Compound, Symmetry, Method, Unit-cell volume (6 atoms) [Å³]
SrNi2Zn3 intermetallic, "P6/mmm, no. 191", r²SCAN-L, 99.74